Simulation summary

PBEsol run on Ge4 S6 Se1 Te1 (R3m) finished: lowest Γ-point phonon frequency excluding acoustic modes (imaginary reported as negative) = 54.86 cm^-1
PBEsol run on Al1 Ga3 N4 (R3m), +1.6% uniaxial strain parallel to [112̄0] finished: lowest Γ-point phonon frequency excluding acoustic modes (imaginary reported as negative) = 101.8 cm^-1
r2SCAN run on NbSnO4 (P213) finished: lowest Γ-point phonon frequency excluding acoustic modes (imaginary reported as negative) = -146.7 cm^-1
r2SCAN run on AlB2-type yttrium disilicide, ε = +1.6% along [0001], all other strain components zero finished: lowest Γ-point phonon frequency excluding acoustic modes (imaginary reported as negative) = 117.4 cm^-1
PET-OMAD-S (machine-learned potential) run on K2 Se2 Zn1 (Ibam), at the lattice parameters of K₂ZnTe₂ finished: lowest Γ-point phonon frequency excluding acoustic modes (imaginary reported as negative) = 38.76 cm^-1
Stillinger-Weber (force field) run on Cd3ZnS3Te (R3m) finished: lowest Γ-point phonon frequency excluding acoustic modes (imaginary reported as negative) = 104.1 cm^-1
rVV10 run on La2CCl2 (P-3m1) finished: lowest Γ-point phonon frequency excluding acoustic modes (imaginary reported as negative) = -98.22 cm^-1
PBEsol run on Pd5 Si1 Y1 (P4/mmm) finished: lowest Γ-point phonon frequency excluding acoustic modes (imaginary reported as negative) = 96.11 cm^-1, phonon resistivity ρ_ph perpendicular to c at T = 300 K = 5.648 μΩ-cm, phonon-limited resistivity along the c axis at 300 K = 7.223 μΩ-cm, total EPC strength λ = 0.076, average distance an electron travels between collisions at 300 K = 46.62 nm
r2SCAN run on A-type gadolinia, (101̄0) in-plane biaxial strain of -1.2% finished: lowest Γ-point phonon frequency excluding acoustic modes (imaginary reported as negative) = 105.7 cm^-1
PBEsol run on Pt5ZnAl2 (Cmmm) finished: lowest Γ-point phonon frequency excluding acoustic modes (imaginary reported as negative) = 40.53 cm^-1, total EPC strength λ = 0.163, average distance an electron travels between collisions at 300 K = 18.48 nm
HSE06 run on Be1 Mg1 Te4 Zn2 (R3m), (101̄0) in-plane biaxial strain of -0.8% finished: lowest Γ-point phonon frequency excluding acoustic modes (imaginary reported as negative) = 33.51 cm^-1
HSE06 run on Co2 Ga1 Y3 (P4/mmm), (001) in-plane biaxial strain of -2.25% finished: lowest Γ-point phonon frequency excluding acoustic modes (imaginary reported as negative) = 88.57 cm^-1